Formula, Symmetry, Functional, Result
cubic AlPd3, "Pm-3m, No. 221", r2SCAN, volume of the conventional unit cell (Z = 1) 58.15 Å³; volume per atom 14.54 Å³
tetragonal NaC, "I4_1/acd, No. 142", PBE, volume of the conventional unit cell (32 atoms) 575.8 Å³
Al4SeS5, P1, PET-OMAD-S+D3(BJ) (machine-learned potential), volume of the conventional unit cell 207.8 Å³; number of formula units Z 1; volume per atom 20.78 Å³
Fe6ZnHgC2, Fm-3m, PBE, volume of the conventional unit cell 450.2 Å³; number of atoms in the cell 40; volume per atom 11.25 Å³
NaCl-type SnAs, -, r2SCAN, volume of the conventional unit cell 190.1 Å³; number of atoms in the cell 8; volume per atom 23.76 Å³
cubic AlPdBa, "P2_13, No. 198", r2SCAN, volume of the conventional unit cell (Z = 4) 333.1 Å³; volume per atom 27.76 Å³
cubic Mn2ZnS4, "Fd-3m, No. 227", SevenNet-l3i5 (machine-learned potential), volume of the conventional unit cell 940.9 Å³; number of atoms in the cell 56; volume per atom 16.80 Å³
trigonal Hg2SeTe, "P3m1, No. 156", Stillinger-Weber (force field), volume of the conventional unit cell 123.4 Å³; number of formula units Z 1; volume per atom 30.84 Å³